DFT results

Task: estimate the r²SCAN result for triclinic indium molybdenum oxide (InMoO) [P-1, triclinic].
Answer: M_tot 0.00 μB per formula unit

Task: estimate the r2SCAN+rVV10 result for rhombohedral gold ruthenium bromide (Au2RuBr6) [R-3, rhombohedral] (remark: another spin order may be lower).
Answer: M_tot 1.98 μB per formula unit

Task: estimate the HSEsol result for rhombohedral cesium erbium sulfide (CsErS2) [R-3m, rhombohedral] (remark: other calculations of this phase find no net moment).
Answer: M_tot 3.0 μB per formula unit

Q: What does r2SCAN+D4 give for orthorhombic Si4OCl4 [Amm2, orthorhombic]?
A: The M_tot is 0.00 μB per formula unit.

Q: What does PBE give for cubic Nb6RhGa intermetallic [Pm-3, cubic]?
A: The M_tot is 0.00 μB per formula unit.

Q: What does r²SCAN give for rhombohedral Fe6RhPd12 intermetallic [R-3, rhombohedral]?
A: The M_tot is 24.43 μB per formula unit.

Task: estimate the r²SCAN result for monoclinic scandium vanadium oxide (ScV3O9) [C2/c, monoclinic].
Answer: M_tot 0.00 μB per formula unit

Q: What does r²SCAN give for KNi2S2 [I4/mmm] (remark: the magnetic order is undecided)?
A: The M_tot is 2.80 μB per formula unit.